DFT results

Task: estimate the r2SCAN result for Co2Pt (Immm, No. 71).
Answer: unit cell volume 75.12 Å³, number of atoms in the cell 6 and volume per atom 12.52 Å³

Task: estimate the MACE-MPA-0 (machine-learned potential) result for Sr2RuFeO6 (P4/mmm, No. 123).
Answer: unit cell volume (Z = 1) 125.3 Å³

Q: What does SevenNet-0 (machine-learned potential) give for Ga5Al3N3Sb3As2 (P3m1, No. 156)?
A: The unit cell volume is 329.3 Å³ and the number of formula units Z is 1.

Task: estimate the r2SCAN result for BaAu4In2Al (R-3m, No. 166).
Answer: unit cell volume (hexagonal axes, 24 atoms) 554.4 Å³

Task: estimate the r2SCAN+rVV10 result for Sc2NCl (P63/mmc, No. 194).
Answer: unit cell volume 116.7 Å³, number of formula units Z 2 and volume per atom 14.59 Å³

Q: What does HISS give for Rb2Na2HfTe4 (C222)?
A: The unit cell volume (Z = 2) is 787.5 Å³.

Q: What does HSE12 give for RhCuAl (P-3m1)?
A: The unit cell volume is 77.38 Å³ and the number of atoms in the cell is 6.

Q: What does PET-OMAD-S+D3(BJ) (machine-learned potential) give for Hf2S3Se (Cm, No. 8)?
A: The unit cell volume is 250.6 Å³ and the number of formula units Z is 2.

Task: estimate the LDA result for AlPt3 (Pm-3m, No. 221).
Answer: unit cell volume (Z = 1) 57.02 Å³

Q: What does PET-OMat-S (machine-learned potential) give for CaCo3SiGe3O12 (R-3, No. 148)?
A: The unit cell volume (hexagonal axes, 60 atoms) is 578.7 Å³ and the volume per atom is 9.645 Å³.

Task: estimate the rev-vdW-DF2 result for BaSrFe2Rh2P4 (C222, No. 21).
Answer: unit cell volume (20 atoms) 362.0 Å³ and volume per atom 18.10 Å³

Q: What does MACE-MPA-0 (machine-learned potential) give for NaTlI2 (P4/mmm)?
A: The unit cell volume (4 atoms) is 146.9 Å³.

Q: What does r2SCAN give for Cu2AlBSe4 (I-4, No. 82)?
A: The unit cell volume (16 atoms) is 307.2 Å³.

Q: What does r2SCAN give for Al4Si4AsP3 (Cm, No. 8)?
A: The unit cell volume is 501.6 Å³ and the number of formula units Z is 2.

Q: What does SG4 give for Ag4WO5 (I4/m, No. 87)?
A: The unit cell volume (Z = 2) is 267.3 Å³ and the volume per atom is 13.36 Å³.

Q: What does r2SCAN+rVV10 give for CaYGaGeO6 (P21, No. 4)?
A: The unit cell volume (20 atoms) is 212.6 Å³.

Task: estimate the r2SCAN result for AuO (C2/c, No. 15).
Answer: unit cell volume 256.3 Å³ and number of atoms in the cell 16

Q: What does MACE-MPA-0 (machine-learned potential) give for Y2SiGeO7 (Cm)?
A: The unit cell volume (Z = 2) is 307.5 Å³ and the volume per atom is 13.98 Å³.

Task: estimate the r2SCAN+rVV10 result for Hf4NbS8Te2 (P3m1, No. 156).
Answer: unit cell volume (15 atoms) 349.9 Å³ and volume per atom 23.33 Å³

Task: estimate the RPBE result for Ba8Sn4S15 (Pca21).
Answer: unit cell volume 6860 Å³ and number of formula units Z 8

Q: What does r2SCAN give for Ta8O13(SO4)8 (R-3, No. 148)?
A: The unit cell volume (hexagonal axes) is 2469 Å³ and the number of atoms in the cell is 183.

Q: What does optB86b-vdW give for Nb2Se (P4/nmm)?
A: The unit cell volume is 113.5 Å³, the number of formula units Z is 2 and the volume per atom is 18.91 Å³.

Q: What does HSE06 give for Ba2Cu3S5 (Cmmm, No. 65)?
A: The unit cell volume (Z = 2) is 485.9 Å³ and the volume per atom is 24.30 Å³.

Q: What does r2SCAN give for Mg2MnNi4Al (I4/mmm, No. 139)?
A: The unit cell volume (16 atoms) is 203.0 Å³.

Q: What does r2SCAN+D3(BJ) give for SrAl2SnO6 (R-3)?
A: The unit cell volume (hexagonal axes) is 394.7 Å³ and the number of formula units Z is 3.

Task: estimate the PET-OMAD-S (machine-learned potential) result for Na2Au (I4/mcm, No. 140).
Answer: unit cell volume 295.5 Å³ and number of atoms in the cell 12

Q: What does HSE06 give for Al7N2P2As3 (Cm, No. 8)?
A: The unit cell volume is 497.2 Å³ and the number of formula units Z is 2.

Q: What does N12 give for Au2Ga2Te3Se (C2, No. 5)?
A: The unit cell volume is 455.1 Å³ and the number of formula units Z is 2.

Task: estimate the r2SCAN result for ScMnNi4 (F-43m, No. 216).
Answer: unit cell volume 304.3 Å³ and number of formula units Z 4

Q: What does r2SCAN+rVV10 give for MoNSeO7 (P21, No. 4)?
A: The unit cell volume is 1089 Å³ and the number of formula units Z is 8.

Task: estimate the PBEsol result for LiMgInSn (P4mm).
Answer: unit cell volume (4 atoms) 85.64 Å³ and volume per atom 21.41 Å³

Q: What does r2SCAN give for Ca2Ta2O6F (Fd-3m, No. 227)?
A: The unit cell volume (88 atoms) is 1104 Å³ and the volume per atom is 12.54 Å³.